{"formula": "SrNi", "sg": "P6₃/mmc", "xc": "PBEsol+DMFT", "remark": "doubtful: the k-mesh, or the interpolation on it, may be too coarse", "electronic heat capacity coefficient [mJ/(mol K²)]": 2.634}
{"formula": "TaWPd₆", "sg": "Pmm2", "xc": "DFT (r2SCAN)", "formation energy relative to the convex hull [meV/atom]": 75, "atomization energy per atom [eV per atom]": 5.31, "total DOS at the Fermi energy [per eV per atom]": 0.54, "bare linear specific-heat coefficient γ_b [mJ/(mol K²)]": 10.16, "theoretical density [g/cm3]": 13.88, "SOC-corrected formation energy [eV per atom]": -0.245}
{"formula": "SrPdP", "sg": "I41md", "xc": "PBEsol+DMFT", "electronic heat capacity coefficient [mJ/(mol K²)]": 2.931}
{"formula": "YThOsGa", "sg": "Amm2", "xc": "DFT (r2SCAN)", "formation energy relative to the convex hull [meV/atom]": 2, "atomization energy per atom [eV per atom]": 5.80, "total DOS at the Fermi energy [per eV per atom]": 0.72, "bare linear specific-heat coefficient γ_b [mJ/(mol K²)]": 6.76, "theoretical density [g/cm3]": 10.31, "SOC-corrected formation energy [eV per atom]": -0.545}
{"formula": "FeNi3Pt4", "sg": "I4/mmm", "xc": "DFT (r2SCAN)", "formation energy relative to the convex hull [meV/atom]": 0.0, "atomization energy per atom [eV per atom]": 5.39, "total DOS at the Fermi energy [per eV per atom]": 0.87, "bare linear specific-heat coefficient γ_b [mJ/(mol K²)]": 16.40, "theoretical density [g/cm3]": 15.79, "SOC-corrected formation energy [eV per atom]": -0.208}
{"formula": "La₂ZnGa₁₀", "sg": "I4/mmm", "xc": "DFT (r2SCAN)", "formation energy relative to the convex hull [meV/atom]": 8, "atomization energy per atom [eV per atom]": 3.35, "total DOS at the Fermi energy [per eV per atom]": 0.26, "bare linear specific-heat coefficient γ_b [mJ/(mol K²)]": 7.9, "theoretical density [g/cm3]": 6.71}
{"formula": "Co₂ZrGe₂", "sg": "I4/mmm", "xc": "PBEsol+DMFT", "electronic heat capacity coefficient [mJ/(mol K²)]": 10.095}
{"formula": "Y₂RuGa", "sg": "P4/mmm", "xc": "DFT (r2SCAN)", "formation energy relative to the convex hull [meV/atom]": 41, "atomization energy per atom [eV per atom]": 4.87, "total DOS at the Fermi energy [per eV per atom]": 0.47, "bare linear specific-heat coefficient γ_b [mJ/(mol K²)]": 4.40, "theoretical density [g/cm3]": 6.80}
{"formula": "Zr₄Cr", "sg": "I4/m", "xc": "DFT (r2SCAN)", "formation energy relative to the convex hull [meV/atom]": 116, "atomization energy per atom [eV per atom]": 5.13, "total DOS at the Fermi energy [per eV per atom]": 1.23, "bare linear specific-heat coefficient γ_b [mJ/(mol K²)]": 14.50, "theoretical density [g/cm3]": 6.38}
{"formula": "Y₂Zn₂Al", "sg": "Immm", "xc": "DFT (r2SCAN)", "formation energy relative to the convex hull [meV/atom]": 34, "atomization energy per atom [eV per atom]": 3.39, "total DOS at the Fermi energy [per eV per atom]": 0.77, "bare linear specific-heat coefficient γ_b [mJ/(mol K²)]": 9.00, "theoretical density [g/cm3]": 5.21}
{"formula": "Ba5Y8Mn4O21", "sg": "I4/m", "xc": "r2SCAN+U", "S_vib(50 K) [J/(mol K)]": 68, "S_vib(100 K) [J/(mol K)]": 247, "S_vib(200 K) [J/(mol K)]": 619, "S_vib(298 K) [J/(mol K)]": 920, "S_vib(600 K) [J/(mol K)]": 1520, "S_vib(1000 K) [J/(mol K)]": 1991}
{"formula": "MgRu₂As₂", "sg": "I4/mmm", "xc": "DFT (r2SCAN)", "formation energy relative to the convex hull [meV/atom]": 96, "atomization energy per atom [eV per atom]": 4.36, "total DOS at the Fermi energy [per eV per atom]": 0.32, "bare linear specific-heat coefficient γ_b [mJ/(mol K²)]": 3.75, "theoretical density [g/cm3]": 7.36}
{"formula": "MnInZrSe₃", "sg": "Cmcm", "xc": "DFT (r2SCAN)", "formation energy relative to the convex hull [meV/atom]": 77, "atomization energy per atom [eV per atom]": 4.18, "total DOS at the Fermi energy [per eV per atom]": 0.33, "bare linear specific-heat coefficient γ_b [mJ/(mol K²)]": 4.68, "theoretical density [g/cm3]": 5.68}
{"formula": "Pd₃In", "sg": "Pm3̄m", "xc": "PBEsol+DMFT", "electronic heat capacity coefficient [mJ/(mol K²)]": 4.752}
{"formula": "Y₂CoPtB", "sg": "P4/mmm", "xc": "PBEsol+DMFT", "electronic heat capacity coefficient [mJ/(mol K²)]": 11.635}
{"formula": "TiIr", "sg": "Pm-3m", "xc": "PBEsol+DMFT", "electronic heat capacity coefficient [mJ/(mol K²)]": 9.240}
{"formula": "PuCCl", "sg": "C2/m", "xc": "r2SCAN+rVV10", "formation energy relative to the convex hull [meV/atom]": 0.0, "atomization energy per atom [eV per atom]": 5.58, "total DOS at the Fermi energy [per eV per atom]": 0.18, "bare linear specific-heat coefficient γ_b [mJ/(mol K²)]": 1.26, "theoretical density [g/cm3]": 8.05, "SOC-corrected formation energy [eV per atom]": -1.340}
{"formula": "glassy (ZrO₂)₀.₅₉₉(HfO₂)₀.₂₄₆(La₂O₃)₀.₀₇(SiO₂)₀.₀₈₆", "xc": "r2SCAN+rVV10", "remark": "a learned potential made the glass", "phonon entropy at 300 K [k_B per atom]": 2.37, "E_ZPE [meV/atom]": 68.7}
{"formula": "Ag₄Ni₃Sb₂O₁₀", "sg": "C2/m", "xc": "r2SCAN+U", "heat capacity at 50 K and constant volume [J/(mol K)]": 80, "heat capacity at 100 K and constant volume [J/(mol K)]": 167, "heat capacity at 200 K and constant volume [J/(mol K)]": 300, "heat capacity at 298 K and constant volume [J/(mol K)]": 372, "heat capacity at 600 K and constant volume [J/(mol K)]": 443, "heat capacity at 1000 K and constant volume [J/(mol K)]": 462}
{"formula": "ZrAgInSn", "sg": "Pmmm", "xc": "DFT (r2SCAN)", "formation energy relative to the convex hull [meV/atom]": 52, "atomization energy per atom [eV per atom]": 3.84, "total DOS at the Fermi energy [per eV per atom]": 0.35, "bare linear specific-heat coefficient γ_b [mJ/(mol K²)]": 3.32, "theoretical density [g/cm3]": 8.56, "SOC-corrected formation energy [eV per atom]": -0.285}
{"formula": "B2 IrAl", "sg": "Pm3̄m", "xc": "r2SCAN, quasi-harmonic to first order, at constant pressure, with the electrons' part, if any", "C_p(300 K) from r2SCAN [J/(mol K)]": 45.4}
{"formula": "ordered InP₀.₅As₀.₅", "sg": "P2₁/m", "xc": "DFT-PBEsol", "frequency of the lowest Γ-point optical mode (negative values denote imaginary frequencies) [1/cm]": 39.56, "directionally averaged linear coefficient of thermal expansion (CTE) at 300 K [×10⁻⁶ K⁻¹]": 6.265, "average Grüneisen parameter at 300 K": 0.720, "molar heat capacity at constant pressure and 300 K [J/(mol K)]": 46.62, "entropy S at T = 298.15 K [J/(mol K)]": 71.78}
{"formula": "Zr₂Ni₃RhSi₄", "sg": "P4̄m2", "xc": "DFT (r2SCAN)", "formation energy relative to the convex hull [meV/atom]": 10, "atomization energy per atom [eV per atom]": 5.83, "total DOS at the Fermi energy [per eV per atom]": 0.26, "bare linear specific-heat coefficient γ_b [mJ/(mol K²)]": 6.2, "theoretical density [g/cm3]": 6.85}
{"formula": "Ba₆S₅", "sg": "C2/m", "xc": "r2SCAN+rVV10", "formation energy relative to the convex hull [meV/atom]": 29, "atomization energy per atom [eV per atom]": 4.81, "total DOS at the Fermi energy [per eV per atom]": 0.37, "bare linear specific-heat coefficient γ_b [mJ/(mol K²)]": 9.7, "theoretical density [g/cm3]": 4.21}